We ran HSE06 + SOC on conduction-band electrons in antifluorite Na2Te and found that its maximum PF/τ at room temperature is 1.9 ×10¹⁰ W/(m K² s), its maximum PF/τ at 600 K is 5.4 ×10¹⁰ W/(m K² s) and its maximum PF/τ at 900 K is 9.6 ×10¹⁰ W/(m K² s).

When orthorhombic CaSn2Se4 (space group #63) is calculated with r2SCAN+rVV10, the electric field gradient Vzz at Ca is 2.61 ×10²¹ V/m², the electric field gradient asymmetry η at the calcium nucleus is 0.38, the magnitude of the Ca quadrupole coupling constant is 2.57 MHz, the highest Ca NQR frequency is 0.543 MHz, the electric field gradient Vzz at Sn is -3.18 ×10²¹ V/m² and the electric field gradient asymmetry η at the tin nucleus is 0.39.

We ran DFT-r2SCAN on HfTi2Pd2 (space group I4/mmm) and found that its bulk elastic modulus is 148 GPa.

We ran DFT-HSE06 on Pb substituting for Zn in orthorhombic perovskite ZnGeO3 (1 in 8) and found that its a-axis length is 5.145 angstrom, its b-axis length is 7.359 angstrom, its unit-cell parameter c is 5.058 angstrom, its avg. dopant–NN distance (4 neighbors) is 2.361 angstrom and its change in cell volume per atom is 3.568 %.